With PBE, we obtain for MnV2O6 (C2/m) a volume of the conventional unit cell (Z = 2) of 245.7 Å³.

Calculations on Au3PS4 (I-42m) with PET-OMAD-S (machine-learned potential) yield a cell volume V (Z = 2) of 326.5 Å³ and a volume per atom of 20.41 Å³.

Calculations on monoclinic BiSbSe3 (C2/m) with SG4 yield a unit cell volume of 525.4 Å³ and a number of atoms in the cell of 20.

With LDA, we obtain for Li4NH (I41/a) a unit cell volume of 215.3 Å³, a number of formula units Z of 4 and a volume per atom of 8.971 Å³.

Calculations on tetragonal HgRhSi2 (P4/nmm) with HSE06 yield a volume of the unit cell (Z = 2) of 129.5 Å³ and a volume per atom of 16.19 Å³.

With r²SCAN, we obtain for Sc2Mo3O12 (Pbcn) a cell volume V (68 atoms) of 1236 Å³.

With r²SCAN, we obtain for orthorhombic RuNb15N16 (Fmm2) a cell volume (Z = 4) of 1364 Å³.

Calculations on cubic ScRu2Bi (Fm-3m) with PET-MAD-S 1.6 (machine-learned potential) yield a cell volume V of 271.7 Å³ and a number of formula units Z of 4.

With r²SCAN, we obtain for rocksalt indium arsenide (Fm-3m) a unit cell volume (Z = 4) of 183.5 Å³.

With LDA, we obtain for galena (lead(II) sulfide) (Fm-3m) a unit cell volume of 196.1 Å³, a number of formula units Z of 4 and a volume per atom of 24.51 Å³.

Calculations on cubic UPt5 (F-43m) with r²SCAN yield a cell volume (24 atoms) of 415.7 Å³.

With r²SCAN, we obtain for CeS2 (Fm-3m) a unit cell volume (12 atoms) of 281.2 Å³.

Calculations on monoclinic CeTe2I2 (C2/m) with r²SCAN+rVV10 yield a unit cell volume of 804.0 Å³ and a number of atoms in the cell of 20.

With r²SCAN, we obtain for monoclinic Zr4NiPt3Ge4 (Pm) a cell volume of 201.0 Å³ and a number of atoms in the cell of 12.

With r²SCAN+U, we obtain for orthorhombic AlVO(BO3) (Pnma) a unit cell volume of 258.2 Å³ and a number of formula units Z of 4.

Calculations on monoclinic Sn2OH2 (C2/m) with r²SCAN+rVV10 yield a cell volume (20 atoms) of 326.7 Å³.

With PBE, we obtain for tetragonal InTi2S4I (P4/mmm) a unit cell volume of 217.8 Å³ and a number of atoms in the cell of 8.

Calculations on rhombohedral BeCd3S2Se2 (R3m) with PET-MAD-S 1.6+D3(BJ) (machine-learned potential) yield a cell volume V (hexagonal axes) of 568.0 Å³, a number of atoms in the cell of 24 and a volume per atom of 23.67 Å³.

With r²SCAN, we obtain for K3ClI2 (P-3m1) a unit cell volume (6 atoms) of 238.2 Å³.

Calculations on NaMnAsO4 (I-4) with SevenNet-0 (machine-learned potential) yield a volume of the conventional unit cell (14 atoms) of 231.3 Å³ and a volume per atom of 16.52 Å³.

Calculations on CaS3 (Aea2) with LDA yield a unit cell volume of 328.7 Å³ and a number of formula units Z of 4.

With r²SCAN, we obtain for monoclinic ordered K0.2Na0.8F (C2/m) a unit cell volume (20 atoms) of 269.6 Å³.

Calculations on tetragonal CuAgZnTiS4 (I-4) with r²SCAN0 yield a unit cell volume (16 atoms) of 325.5 Å³.

With PBEsol, we obtain for tetragonal Ag3In4 (I4/mmm) a unit cell volume of 298.7 Å³ and a number of formula units Z of 2.